DFT results

crystal; space group; system; theory; remark; result
Nb2GeO6; No. 15; -; MACE-MPA-0 (machine-learned potential); without LO-TO splitting; highest-frequency Γ mode without LO–TO splitting 847 cm-1
Ru (10-11)/ML InSe; -; -; r2SCAN+rVV10; the sheet didn't stay whole; "unrelaxed W_sep 3.61 J m-2; vertical distance between the monolayer and the surface 1.84 Å; WF of the contact 5.08 eV; vacuum level shift on adding the 2D layer 0.0481 eV"
Ca2Bi2Se5; No. 164; V_Ca, defect formation energy minimized over growth conditions; r2SCAN+rVV10 with HSE06 band edges; -; formation energy (EF = Eg/2) -0.08 eV
PdSiTe; No. 29; -; PET-MAD-S 1.6 (machine-learned potential); without LO-TO splitting; highest-frequency Γ mode without LO–TO splitting 325 cm-1
Zr6AgIn5; No. 65; -; r2SCAN meta-GGA; -; bulk modulus B 102 GPa
Zr(PO4)F; No. 15; H_i; DD-RSH-CAM; -; "ε(1−/1+) − Ev 6.15 eV; Ec − ε(1−/1+) 2.53 eV"
Sr3Co2O5Cl2; Imm2; -; r2SCAN+U; -; ΔEf -2.29 eV/atom
AgZn6Ga2; No. 71; -; r2SCAN meta-GGA; -; product of resistivity and electron mean free path along the least favourable axis 16.4 ×10⁻¹⁶ Ω m²
HfSnO4; I41md; holes; HSE06 + SOC; -; "thermoelectric power at 600 K and a carrier density of 1e+18 cm⁻³ 655 μV/K; thermoelectric power at 600 K and a carrier density of 1e+19 cm⁻³ 457 μV/K; thermoelectric power at 600 K and a carrier density of 1e+20 cm⁻³ 263 μV/K; thermoelectric power at 600 K and a carrier density of 1e+21 cm⁻³ 100 μV/K"
ZnTe; No. 216; In_i migration, zinc-blende, +1 charge state; HSE06 hybrid DFT; The lowest form's or the saddle's largest moves, in the smaller cell and then in HSE06, add up to over 0.8 Å, so HSE06's value is less sure; 3D migration barrier 0.87 eV
Pt2Ni3Al5; No. 10; +1.2% [001] uniaxial strain; DFT (PBEsol); -; "density of electronic states g(E) within roughly 0.2 eV on either side of the Fermi level 0.355 states/eV per atom; E_strain 0.752 meV atom⁻¹; σ_uniaxial (tensile > 0) 1.376 GPa"
ScTiRh4Al2; No. 123; -; r2SCAN meta-GGA; -; "intensity reflection coefficient at 450 nm 42 %; intensity reflection coefficient at 550 nm 45 %; intensity reflection coefficient at 633 nm 53 %; intensity reflection coefficient at 650 nm 53 %"